Calculated properties

Np4SO3 in Pm-3m by r2SCAN (remark: another spin order may be lower) → magnetic moment 17.25 μB per formula unit
Hf2CrB6 in P6/mmm by PBEsol → magnetic moment 1.87 μB per formula unit
MgZn2Be3S6 in Pc by r2SCAN → magnetic moment 0.00 μB per formula unit
TiFeRuAl in F-43m by r2SCAN → magnetic moment 0.00 μB per formula unit
B20 RuGe by r2SCAN → magnetic moment 0.00 μB per formula unit
KCuMnCl6 in P312 by PBEsol+SOC (remark: another spin order may be lower) → magnetic moment 3.00 μB per formula unit
Ti2MnPt9 in P4/mmm by r2SCAN → magnetic moment 0.00 μB per formula unit
hexagonal Mn5Ge3 by PBEsol → magnetic moment 12.33 μB per formula unit
Cs2PaUS6 in Fm-3m by r2SCAN+rVV10 → magnetic moment 0.00 μB per formula unit
Mg5B in P6/mmm by PBE → magnetic moment 0.00 μB per formula unit
Sc2VMoC4 in P6_3/mmc by PBEsol → magnetic moment 0.00 μB per formula unit
Ca5Ga2Sb6 in Pbam by r2SCAN → magnetic moment 0.00 μB per formula unit
PmTeCl in P4/nmm by r2SCAN+rVV10 (remark: 4f moments left out) → magnetic moment 0.00 μB per formula unit
HfNi12Zn2Ga in P4/mmm by r2SCAN → magnetic moment 3.90 μB per formula unit
C11H13Br2N3Ni in P-1 by r2SCAN+rVV10 → magnetic moment 0.00 μB per formula unit
MgLa2MnO6 in R-3 by r2SCAN+rVV10 (remark: other calculations of this phase find no net moment) → magnetic moment 3.0 μB per formula unit